Computed values

Nb$_3$InBi (space group P4/nmm, tetragonal)
functional: r2SCAN+rVV10
unit-cell volume (Z = 2): 212.5 Å³

La3Te2O (space group C2/m)
functional: MACE-MPA-0 (machine-learned potential)
unit-cell volume: 330.9 Å³
number of formula units Z: 2

MgCdZn$_2$TeSe$_3$ (space group Pm, monoclinic)
functional: r2SCAN
unit-cell volume: 425.7 Å³
number of formula units Z: 2

HfZr$_2$Ga$_2$ (space group P4/mbm, tetragonal)
functional: SevenNet-l3i5 (machine-learned potential)
unit-cell volume: 199.3 Å³
number of atoms in the cell: 10
volume per atom: 19.93 Å³

hcp iridium
functional: PBE
unit-cell volume: 29.09 Å³
number of atoms in the cell: 2

HfZr$_2$SnO$_8$ (space group Pmm2, orthorhombic)
functional: PBE
unit-cell volume (12 atoms): 139.7 Å³
volume per atom: 11.64 Å³

nickel selenate (space group Cmcm, orthorhombic)
functional: PBEsol
remark: not the ground state
unit-cell volume: 274.2 Å³
number of atoms in the cell: 24

SiCO$_4$ (space group Cmmm, orthorhombic)
functional: LDA
unit-cell volume: 84.11 Å³
number of atoms in the cell: 12

PtCaO$_2$ (space group R$\bar{3}$m, rhombohedral)
functional: PET-MAD-S 1.6 (machine-learned potential)
unit-cell volume (hexagonal axes): 183.8 Å³
number of atoms in the cell: 12

SrFeAsO (space group P2$_1$/m, monoclinic)
functional: r2SCAN
unit-cell volume (48 atoms): 816.5 Å³

CaPdAg$_4$ (space group F$\bar{4}$3m, cubic)
functional: OFR2
unit-cell volume (Z = 4): 448.9 Å³

orthorhombic ruthenium diboride
functional: r2SCAN
unit-cell volume (6 atoms): 53.86 Å³

ZnAl2Se2S2 (space group C2)
functional: r2SCAN+rVV10
unit-cell volume (14 atoms): 309.8 Å³
volume per atom: 22.13 Å³

Al$_3$Ga$_3$P$_2$As$_4$ (space group Cm, monoclinic)
functional: PBEsol
unit-cell volume (24 atoms): 526.3 Å³

orthorhombic barium bromide (space group Pnma, orthorhombic)
functional: PBEsol
unit-cell volume: 393.1 Å³
number of formula units Z: 4
volume per atom: 32.76 Å³

KTl$_2$Bi (space group Fm$\bar{3}$m, cubic)
functional: SevenNet-0 (machine-learned potential)
unit-cell volume (16 atoms): 545.1 Å³

Sc$_5$RuPd$_4$ (space group P4/mmm, tetragonal)
functional: r2SCAN
unit-cell volume (10 atoms): 175.2 Å³
volume per atom: 17.52 Å³

CoFe (space group R$\bar{3}$m, rhombohedral)
functional: PBEsol
unit-cell volume (hexagonal axes): 64.45 Å³
number of formula units Z: 3

Y$_{11}$AgNb$_3$ReO$_{28}$ (space group P1, triclinic)
functional: HSE06
unit-cell volume (44 atoms): 580.4 Å³

CuSeS (space group P2/m, monoclinic)
functional: r2SCAN
unit-cell volume (6 atoms): 108.5 Å³

MgHfPtZn (space group F$\bar{4}$3m, cubic)
functional: SevenNet-l3i5 (machine-learned potential)
unit-cell volume (16 atoms): 276.5 Å³

InGaMgO$_4$ (space group R3m, rhombohedral)
functional: MACE-MPA-0 (machine-learned potential)
unit-cell volume (hexagonal axes, 21 atoms): 253.6 Å³

CoTaNbO6 (space group Cm)
functional: PBE
unit-cell volume: 226.2 Å³
number of atoms in the cell: 18
volume per atom: 12.56 Å³

InB$_3$N$_3$As (space group Pmm2, orthorhombic)
functional: r2SCAN+D3(BJ)
unit-cell volume (8 atoms): 102.9 Å³
volume per atom: 12.87 Å³

SbNF$_8$ (space group P1, triclinic)
functional: r2SCAN+D4
unit-cell volume: 143.2 Å³
number of formula units Z: 1

SrNi5P2 (space group Immm)
functional: r2SCAN
unit-cell volume: 217.3 Å³
number of formula units Z: 2

V$_3$O$_5$(OH) (space group Cm, monoclinic)
functional: r2SCAN
unit-cell volume: 192.0 Å³
number of atoms in the cell: 20
volume per atom: 9.600 Å³

Li$_8$H$_6$O$_6$BrCl (space group Pm, monoclinic)
functional: SevenNet-0 (machine-learned potential)
unit-cell volume: 263.2 Å³
number of formula units Z: 1

Nb$_2$MnFe (space group P4/mmm, tetragonal)
functional: PBE
unit-cell volume (4 atoms): 57.59 Å³

MgGa$_9$Al$_2$ (space group P4/mmm, tetragonal)
functional: r2SCAN
unit-cell volume (12 atoms): 209.0 Å³
volume per atom: 17.42 Å³

CsRuF3 (space group P4/mmm)
functional: r2SCAN
unit-cell volume (Z = 1): 90.20 Å³

MgZnO2 (space group Pna21)
functional: r2SCAN+rVV10
unit-cell volume: 187.5 Å³
number of formula units Z: 4
volume per atom: 11.72 Å³